Computed values

Q: What does HSE06+D3 give for GeIBr2 (C2/m)?
A: The shortest distance from I to its first shell of neighbours is 2.493 Å and the longest distance from I to its first shell of neighbours is 2.493 Å.